compound & space group & method & result \\
\hline
Sc$_{2}$Re$_{3}$Al & P6$_{3}$/mmc, no. 194 & r²SCAN & unit cell volume 204.5 Å³; number of atoms in the cell 12; volume per atom 17.04 Å³ \\
Eu$_{4}$ZrN$_{4}$ & C2/m, no. 12 & r²SCAN & unit cell volume (Z = 2) 311.4 Å³ \\
CuGeAsSe & R3m & SevenNet-l3i5 (machine-learned potential) & unit cell volume (hexagonal axes) 272.9 Å³; number of formula units Z 3; volume per atom 22.74 Å³ \\
SrCaTi$_{2}$O$_{6}$ & Fm$\bar{3}$m, no. 225 & SCAN & volume of the conventional unit cell 468.1 Å³; number of formula units Z 4; volume per atom 11.70 Å³ \\
La$_{3}$AlO & Pm$\bar{3}$m, no. 221 & GGA-PBEsol & unit-cell volume 122.5 Å³; number of formula units Z 1; volume per atom 24.51 Å³ \\
Si-I & - & r²SCAN & unit cell volume 161.4 Å³; number of atoms in the cell 8; volume per atom 20.17 Å³ \\
Sr3ScCrO6 & R-3c & r²SCAN & unit cell volume (hexagonal axes) 887.7 Å³; number of atoms in the cell 66 \\
Heusler Co2FeSn & Fm-3m & r²SCAN & unit-cell volume (Z = 4) 211.9 Å³ \\
NaIO$_{3}$ & R3m, no. 160 & r²SCAN+D4 & unit-cell volume (hexagonal axes, Z = 3) 261.8 Å³; volume per atom 17.45 Å³ \\
Ba$_{3}$SiO$_{4}$(O$_{2}$) & C2/c, no. 15 & r²SCAN & conventional cell volume 668.8 Å³; number of atoms in the cell 40 \\
Zn2SSe & P-4m2 & LDA & unit cell volume 79.60 Å³; number of formula units Z 1 \\
W2SeS3 & P-6m2 & r²SCAN+D4 & unit cell volume 229.2 Å³; number of formula units Z 2; volume per atom 19.10 Å³ \\
Lu$_{2}$AsPO$_{8}$ & I$\bar{4}$m2, no. 119 & SevenNet-0+D3(BJ) (machine-learned potential) & unit cell volume 288.3 Å³; number of formula units Z 2 \\
Ti2AlN & P63/mmc & r²SCAN & volume of the conventional unit cell 104.5 Å³; number of atoms in the cell 8 \\
Na$_{2}$Au$_{2}$Ba$_{2}$TeSe$_{3}$ & P1, no. 1 & GGA-PBEsol & unit-cell volume 303.5 Å³; number of atoms in the cell 10 \\
KBaMo$_{6}$Se$_{6}$ & P$\bar{6}$, no. 174 & r²SCAN & conventional cell volume 320.6 Å³; number of formula units Z 1 \\